| crystal | space group | case | functional | remark | result | measured |
|---|---|---|---|---|---|---|
| FeCo2B4 | Immm | - | HISS | - | theoretical band gap E_g 0.00 eV | - |
| Ca2HFCl2 | P-4m2 | - | rVV10 | - | cell volume per atom 17.0 Å^3/atom | - |
| glassy Al24Zn10.8P5.2O59.9 | - | - | r2SCAN+rVV10 | a learned potential made the glass | Born effective charge averaged over Al atoms 2.73 e; Born effective charge averaged over O atoms -1.78 e; Born effective charge averaged over P atoms 3.52 e; Born effective charge averaged over Zn atoms 2.06 e | - |
| Ge | - | neutral germanium vacancy (V_Ge), Ge-rich | r²SCAN | - | ΔE_f 2.74 eV | Ge (Fd-3m): vacancy formation energy = 192.9 kJ/mol |
| ScSb3Te6 | R-3m | electrons | r2SCAN + SOC | The undoped crystal's own electrons and holes change the coefficient by 10 μV/K or more up to 10¹⁸ per cm³ at 600 K and up to 10¹⁹ at 900 K, and the second set's often at heavier doping and lower temperature too. Those values hang on the gap, and on giving electrons and holes the same relaxation time. r2SCAN usually makes a gap too narrow. HSE06 gives these bands a gap of 0.87 eV | thermoelectric power (TEP) at 300 K with doping of 1e+18 per cubic centimetre -524 μV K⁻¹; thermoelectric power (TEP) at 300 K with doping of 1e+19 per cubic centimetre -327 μV K⁻¹; thermoelectric power (TEP) at 300 K with doping of 1e+20 per cubic centimetre -142 μV K⁻¹; thermoelectric power (TEP) at 300 K with doping of 1e+21 per cubic centimetre -44 μV K⁻¹ | - |
| 3R-LaCuO2 | - | O 1s core level, reference: IrO2, in space group 136 | r²SCAN | - | E_B measured from E_VBM 528.90 eV; ΔBE -1.10 eV; initial-state core-level shift -2.39 eV; BE shift due to core-hole screening 1.29 eV | - |
| NpHAt2 | R3m | - | r2SCAN+rVV10 shifted to the HSE06 gap | - | threshold energy for direct absorption of 1 per micrometer 2.89 eV; theoretical offset of the absorption onset above the band gap 0.07 eV; threshold energy for direct absorption of 10 per micrometer 2.99 eV; absorption coefficient at 589 nm from direct transitions 0.00 per μm; ideal PCE at 0.5 μm absorber thickness (direct transitions only) 5.7 % | - |
| LiVP2O7 | P2_1 | - | r2SCAN+U shifted to the HSE06 gap | - | threshold energy for direct absorption of 1 per micrometer 3.37 eV; theoretical offset of the absorption onset above the band gap 0.06 eV; threshold energy for direct absorption of 10 per micrometer 5.25 eV; absorption coefficient at 589 nm from direct transitions 0.00 per μm; ideal PCE at 0.5 μm absorber thickness (direct transitions only) 1.4 % | - |